Formula; Space group; Case; Functional; Remark; Result
NiPtCrO6; P-31c; -; r²SCAN+U; -; "mean Bader basin volume (Ni) 8.6 Å³; mean Bader basin volume (Pt) 11.6 Å³; mean Bader basin volume (Cr) 6.6 Å³; mean Bader basin volume (O) 10.7 Å³"
GaAl3O6; #148; Mg(Ga) center, in the growth that favours it most; r²SCAN with HSE06 band edges; further charges may be stable; "formation energy with Fermi level at valence band top (charge 0) 1.85 eV; formation energy with Fermi level at valence band top (charge -1) 3.41 eV"
Y4RuRh; #15; -; r2SCAN; -; "elastic constant (C11) 96.4 GPa; elastic constant (C12) 39.4 GPa; elastic constant (C13) 46.1 GPa; elastic constant (C22) 106 GPa; elastic constant (C23) 38.6 GPa; elastic constant (C33) 114 GPa"
YMnAu4; P4/mmm; -; r2SCAN; -; computed band gap with spin-orbit coupling 0.00 eV
LaYCu2O2Se2; #99; -; r²SCAN shifted to the HSE06 gap; -; "computed onset above band gap 0.06 eV; onset of direct absorption at 10 per μm 3.27 eV; direct absorption at 589 nm 0.00 per μm; efficiency of an ideal solar cell 0.5 μm thick by direct absorption 13.3 %"
LaAg2Al3; #191; Al(i)^0 center, 36-atom cell; r²SCAN+SOC; -; density of states within about 0.4 eV of the Fermi level 0.335 states/eV per atom
Ca2GaSbO6; I4/m; -; MACE-MPA-0 (machine-learned potential); -; volume 12.0 Å³ per atom
Ti6AgIn5; Cmmm; -; r2SCAN; -; volume 19.0 Å³ per atom
ZrPdAu2; #59; -; r2SCAN; -; states at the Fermi level 0.43 per eV per atom
Ba2SmInTe5; Cmc21; -; r²SCAN+rVV10; -; "elastic constant (C11) 69.5 GPa; elastic constant (C12) 18.5 GPa; elastic constant (C13) 27.3 GPa; elastic constant (C22) 45.9 GPa; elastic constant (C23) 22.2 GPa; elastic constant (C33) 47.6 GPa"
Dy6NpO12; #148; -; HSE06; 4f levels left out; "computed least direct gap 3.82 eV; computed band gap with spin-orbit coupling 3.46 eV"
SrIn2N2; P63/mmc; at 300 K; r2SCAN; -; "lattice thermal conductivity (a) 17 W/(m K); lattice thermal conductivity (b) 17 W/(m K); lattice thermal conductivity (c) 10 W/(m K)"
LiTlHPO3; C2; -; r²SCAN and r²SCAN+rVV10; -; highest polar longitudinal frequency 2353 cm-1
Y2W3O12; P213; (201) surface; r2SCAN; -; surface energy 0.62 J/m²
BaEr2Te4; #62; -; r²SCAN+rVV10; -; "hole mass (along a) 0.24 m_e; hole mass (along c) 0.91 m_e; hole mass (along b) 1.5 m_e"
yttrium oxytelluride (Y2O2Te); #139; Va(Y) center; r²SCAN with HSE06 band edges; further charges may be stable; "transition level above valence band (-2/-3) 0.60 eV; transition level below conduction band (-2/-3) 1.05 eV"